crystal, space group, theory, result
hexagonal Y3PdGa5 intermetallic, P-62m, r2SCAN, unit cell volume (9 atoms) 177.6 Å³; volume per atom 19.73 Å³
tetragonal NbMn3Pd12 intermetallic, P4/mmm, r2SCAN, unit cell volume (Z = 1) 239.5 Å³
orthorhombic TiSiO4, Cmmm, rigid-ion Morse (force field), unit cell volume (Z = 2) 112.4 Å³
tetragonal LuTeF7, P42_12, r²SCAN+D4, unit cell volume 246.4 Å³; number of atoms in the cell 18; volume per atom 13.69 Å³
hexagonal ZrSiC2, P6_3mc, PBE, unit cell volume (Z = 2) 107.8 Å³; volume per atom 13.47 Å³
monoclinic CoFeHTeO6, Pc, r²SCAN+U, unit cell volume 201.6 Å³; number of atoms in the cell 20
rhombohedral PbSc2B2O7, R32, MACE-MPA-0 (machine-learned potential), "unit cell volume (hexagonal axes, 36 atoms) 618.7 Å³"
TiRu, P4/mmm, TPSS, unit cell volume (2 atoms) 28.73 Å³
monoclinic NaNCO, Cm, PBE, unit cell volume (Z = 2) 118.9 Å³
Heusler ScPt2Al, -, r2SCAN, unit cell volume (Z = 4) 256.2 Å³; volume per atom 16.01 Å³
monoclinic Zr2Rh3Cu4 intermetallic, C2/m, r2SCAN, unit cell volume (Z = 2) 259.4 Å³
alpha-MoB, -, PBEsol, unit cell volume (Z = 8) 162.5 Å³
monoclinic cesium gallium selenide (CsGaSe3), Cc, PBEsol, unit cell volume 649.6 Å³; number of atoms in the cell 20
orthorhombic CuPN2, Fdd2, PET-MAD-S 1.6 (machine-learned potential), unit cell volume (Z = 8) 305.6 Å³; volume per atom 9.550 Å³
TiAl3-type Pd3In, I4/mmm, SOGGA, unit cell volume 123.8 Å³; number of atoms in the cell 8
rhombohedral ZrGeO4, R-3m, r2SCAN, "unit cell volume (hexagonal axes, 36 atoms) 922.9 Å³; volume per atom 25.64 Å³"